MnHfBr6 [No. 163], at a temperature of 300 K
functional: r²SCAN+U+rVV10
median speed of heat-carrying phonons along the lowest-κ direction: 1.1 km s⁻¹
median lifetime of the phonons responsible for heat conduction along the hardest heat-flow direction: 17 ps

BaCoP2O7 [No. 2], at a temperature of 300 K
functional: r²SCAN+U
v_median of heat carriers along the axis of largest κ: 1.9 km s⁻¹
τ_median of heat carriers along the axis of largest κ: 4.8 ps

BaGdCuSe3 [No. 63], at a temperature of 600 K
functional: r²SCAN+rVV10
v_median of heat carriers along the axis of largest κ: 1.6 km s⁻¹
τ_median of heat carriers along the axis of largest κ: 5.1 ps

K2ZnSiSe4 [No. 70], at a temperature of 300 K
functional: r²SCAN+rVV10
median speed of heat-carrying phonons along the lowest-κ direction: 0.97 km s⁻¹
median lifetime of the phonons responsible for heat conduction along the hardest heat-flow direction: 5.0 ps

Ba2(CN2)Cl2 [C2/m], at 300 K
functional: r²SCAN+rVV10
v_median of heat-carrying phonons: 1.9 km s⁻¹

BaMn(AsO4)2 [No. 12], at a temperature of 300 K
functional: r²SCAN+U
median speed of heat-carrying phonons along the lowest-κ direction: 1.7 km s⁻¹
median lifetime of the phonons responsible for heat conduction along the hardest heat-flow direction: 4.6 ps

LiH2PO3 [No. 33], at a temperature of 300 K
functional: r²SCAN
v_median of heat-carrying phonons: 2.5 km s⁻¹

Tl2B2Se7 [No. 15], at a temperature of 600 K
functional: r²SCAN+rVV10
median speed of heat-carrying phonons along the lowest-κ direction: 0.90 km s⁻¹
median lifetime of the phonons responsible for heat conduction along the hardest heat-flow direction: 7.3 ps

V2AlC MAX phase [P63/mmc], at 600 K
functional: r²SCAN
v_median of heat carriers along the axis of largest κ: 2.6 km s⁻¹
τ_median of heat carriers along the axis of largest κ: 9.5 ps

Li2SrTa2O7 [No. 63], at a temperature of 300 K
functional: r²SCAN
median speed of heat-carrying phonons along the lowest-κ direction: 2.8 km s⁻¹
median lifetime of the phonons responsible for heat conduction along the hardest heat-flow direction: 17 ps

alpha-Na2PtO3 [No. 15], at a temperature of 600 K
functional: r²SCAN
v_median of heat carriers along the axis of largest κ: 2.5 km s⁻¹
τ_median of heat carriers along the axis of largest κ: 5.3 ps

Sr2Si2O5(OH)2·H2O [No. 43], at a temperature of 300 K
functional: r²SCAN
v_median of heat-carrying phonons: 2.7 km s⁻¹